Calculated properties

DFT-r2SCAN gives Ga5P3Te3 in Pmm2 a cell volume of 273.4 Å³, a number of atoms in the cell of 11 and a volume per atom of 24.85 Å³.